Computed values

Compound & Space group & Method & net spin moment [μ_B/atom] \\
\hline
CuMn2Ni & I4/mmm & OFR2 & 0.0 \\
Ba2CrTe7Th & Pnma & r²SCAN+rVV10 & 0.0 \\